When IrGaAl (Pnma) is calculated with r2SCAN, the field gradient Vzz (Ga) is -7.27 ×10²¹ V/m², the field gradient's asymmetry (Ga) is 0.56, the quadrupole coupling size (Ga) is 30.1 MHz, the highest NQR line (Ga) is 15.8 MHz, the field gradient Vzz (Al) is -1.76 ×10²¹ V/m² and the field gradient's asymmetry (Al) is 0.33.
When Rh5InGa4 (P4/mmm) is calculated with r2SCAN, the field gradient Vzz (In) is -6.00 ×10²¹ V/m², the field gradient's asymmetry (In) is 0.00, the quadrupole coupling size (In) is 112 MHz and the highest NQR line (In) is 18.7 MHz.
When Ba$_2$Au$_3$ZnSn$_4$ (No. 115) is calculated with r2SCAN, the field gradient Vzz (Ba) is 4.43 ×10²¹ V/m², the field gradient's asymmetry (Ba) is 0.45, the quadrupole coupling size (Ba) is 25.3 MHz, the highest NQR line (Ba) is 13.1 MHz, the field gradient Vzz (Zn) is -3.20 ×10²¹ V/m² and the field gradient's asymmetry (Zn) is 0.00.
When La5YTe6 (C2/m) is calculated with r2SCAN+rVV10, the field gradient Vzz (Y) is 0.55 ×10²¹ V/m² and the field gradient's asymmetry (Y) is 0.15.
We ran r2SCAN on BaPdIn2Si (I4mm) and found that its field gradient Vzz (Ba) is 8.26 ×10²¹ V/m², its field gradient's asymmetry (Ba) is 0.00, its quadrupole coupling size (Ba) is 47.1 MHz, its highest NQR line (Ba) is 23.6 MHz, its field gradient Vzz (Pd) is -4.30 ×10²¹ V/m² and its field gradient's asymmetry (Pd) is 0.00.
When MoO(P$_2$O$_7$) (No. 62) is calculated with r2SCAN, the field gradient Vzz (Mo) is -5.89 ×10²¹ V/m², the field gradient's asymmetry (Mo) is 0.94, the quadrupole coupling size (Mo) is 3.13 MHz and the highest NQR line (Mo) is 0.836 MHz.
When Ca2YCu4Ge4 (Immm) is calculated with r2SCAN, the field gradient Vzz (Ca) is 0.93 ×10²¹ V/m², the field gradient's asymmetry (Ca) is 0.51, the quadrupole coupling size (Ca) is 0.919 MHz, the highest NQR line (Ca) is 0.192 MHz, the field gradient Vzz (Y) is -3.45 ×10²¹ V/m² and the field gradient's asymmetry (Y) is 0.42.
We ran r2SCAN on LaIrSbO (No. 129) and found that its field gradient Vzz (La) is 8.03 ×10²¹ V/m², its field gradient's asymmetry (La) is 0.00, its quadrupole coupling size (La) is 40.0 MHz, its highest NQR line (La) is 8.57 MHz, its field gradient Vzz (Sb) is -10.4 ×10²¹ V/m² and its field gradient's asymmetry (Sb) is 0.00.